orthorhombic zinc tin nitride (ZnSnN2) (No. 26)
functional: r²SCAN+rVV10
maximum directional lattice thermal conductivity at room temperature from the Boltzmann transport equation with r2SCAN: 64.85 W/m·K
Δκ_L/κ_L from natural to isotopically pure composition (r2SCAN+vdW, 300 K): 18.8 %

monoclinic Bi2In2Na2Sb5As (No. 11), temperature: 300
functional: r2SCAN meta-GGA
maximum directional lattice thermal conductivity at room temperature from the Boltzmann transport equation with r2SCAN: 1.57 W/m·K
directionally averaged lattice thermal conductivity κ_l at room temperature for a monoisotopic composition (Peierls–Boltzmann equation, r2SCAN): 0.78 W/m·K
r2SCAN BTE 4ph share of heat-carrying phonon scattering at room temperature: 17.3 %
mean free path above which phonons carry half of the heat at room temperature (Boltzmann transport, r²SCAN): 13.8 nm
r2SCAN phonon thermal conductivity in the a direction at room temperature from Boltzmann transport theory: 0.37 W/m·K
b-axis lattice thermal conductivity at room temperature from the Boltzmann transport equation with r2SCAN: 1.57 W/m·K

monoclinic PtGeO4 (No. 10), temperature: 300
functional: r2SCAN meta-GGA
maximum directional lattice thermal conductivity at room temperature from the Boltzmann transport equation with r2SCAN: 45.70 W/m·K
directionally averaged lattice thermal conductivity κ_l at room temperature for a monoisotopic composition (Peierls–Boltzmann equation, r2SCAN): 32.38 W/m·K
r2SCAN BTE 4ph share of heat-carrying phonon scattering at room temperature: 14.9 %
mean free path above which phonons carry half of the heat at room temperature (Boltzmann transport, r²SCAN): 67.2 nm
r2SCAN phonon thermal conductivity in the a direction at room temperature from Boltzmann transport theory: 23.68 W/m·K
b-axis lattice thermal conductivity at room temperature from the Boltzmann transport equation with r2SCAN: 45.70 W/m·K

trigonal ThLi2P2 (No. 164), temperature: 300, grain: 50
functional: r²SCAN+rVV10
maximum directional lattice thermal conductivity at room temperature from the Boltzmann transport equation with r2SCAN: 9.41 W/m·K
directionally averaged lattice thermal conductivity κ_l at room temperature for a monoisotopic composition (Peierls–Boltzmann equation, r2SCAN): 8.41 W/m·K
r2SCAN BTE 4ph share of heat-carrying phonon scattering at room temperature: 4.0 %
mean free path above which phonons carry half of the heat at room temperature (Boltzmann transport, r²SCAN): 71.0 nm
r2SCAN phonon thermal conductivity in the a direction at room temperature from Boltzmann transport theory: 9.41 W/m·K
b-axis lattice thermal conductivity at room temperature from the Boltzmann transport equation with r2SCAN: 9.41 W/m·K